orthorhombic SnMn<sub>2</sub>YSi in No. 63 by r2SCAN (remark: doubtful: the cells may be in different spin or electronic states, so their differences needn't come from the stated change) => volume of the unit cell 394.7 Å³, number of formula units Z 4, volume per atom 19.74 Å³
AgF in P63/mmc by PET-MAD-S 1.6 (machine-learned potential) => volume of the conventional unit cell 71.76 Å³, number of atoms in the cell 4, volume per atom 17.94 Å³
orthorhombic Cu<sub>2</sub>MgSiS<sub>4</sub> in No. 31 by PBEsol => unit cell volume (16 atoms) 292.9 Å³, volume per atom 18.31 Å³
X2-yttrium oxyorthosilicate by r2SCAN => unit cell volume 858.2 Å³, number of formula units Z 8
MgRu in P4/nmm by r2SCAN => volume of the conventional unit cell (4 atoms) 66.00 Å³
NaBr in P63/mmc by r2SCAN => unit cell volume (Z = 2) 128.2 Å³, volume per atom 32.06 Å³
monoclinic InSb<sub>2</sub>Se<sub>4</sub>I in No. 12 by r2SCAN => unit cell volume (Z = 2) 467.4 Å³
monoclinic UCa<sub>2</sub>P<sub>2</sub>O<sub>10</sub> in No. 12 by LDA+U => unit cell volume 364.9 Å³, number of atoms in the cell 30
monoclinic B<sub>3</sub>PAsSb in No. 8 by PBEsol => unit cell volume 169.9 Å³, number of atoms in the cell 12
trigonal ZnCuTeI in No. 156 by PBE => unit cell volume 116.4 Å³, number of atoms in the cell 4
orthorhombic Si<sub>3</sub>GeS<sub>4</sub>Se<sub>4</sub> in No. 44 by SevenNet-l3i5+D3(BJ) (machine-learned potential) (remark: doubtful: it relaxed to a cell whose proportions differ from the given one's by over 8%) => cell volume V 601.1 Å³, number of formula units Z 2, volume per atom 25.05 Å³
Sr2BrClF2 in P4mm by r2SCAN => cell volume 125.7 Å³, number of formula units Z 1
ZrSiSb2 in Amm2 by r2SCAN => volume of the unit cell (Z = 2) 178.5 Å³, volume per atom 22.32 Å³
cubic GaB<sub>3</sub>N<sub>4</sub> in No. 215 by PBEsol+D3 => unit-cell volume 57.63 Å³, number of formula units Z 1
orthorhombic Al<sub>4</sub>RuNiY<sub>2</sub> in No. 38 by r2SCAN => volume of the unit cell 293.0 Å³, number of atoms in the cell 16
RbLaO2 in R-3m by PET-OMat-S (machine-learned potential) => unit cell volume (hexagonal axes) 241.9 Å³, number of atoms in the cell 12
tetragonal Re<sub>2</sub>Ba<sub>5</sub>N<sub>8</sub> in No. 81 by PBE => unit cell volume (Z = 1) 325.5 Å³
Ca2Cu2Te3 in R-3m by HSE06 => conventional cell volume (hexagonal axes, Z = 3) 557.3 Å³, volume per atom 26.54 Å³
K3Na2SiP3 in P21/c by r2SCAN => unit cell volume 906.8 Å³, number of atoms in the cell 36
tetragonal BiLa<sub>2</sub>Sb in No. 123 by PBEsol => unit cell volume 137.6 Å³, number of atoms in the cell 4
hexagonal RhMg<sub>2</sub>As in No. 194 by r2SCAN => volume of the unit cell (8 atoms) 138.2 Å³, volume per atom 17.27 Å³
tetragonal Au<sub>6</sub>PdMg in No. 139 by PET-OMat-S (machine-learned potential) => unit cell volume (Z = 2) 279.4 Å³
tetragonal Cu<sub>5</sub>Ni<sub>4</sub>Pt in No. 123 by PBEsol => conventional cell volume (Z = 1) 113.9 Å³
rhombohedral Bi<sub>3</sub>AsS<sub>6</sub> in No. 160 by rVV10 => cell volume V (hexagonal axes, 30 atoms) 761.0 Å³, volume per atom 25.37 Å³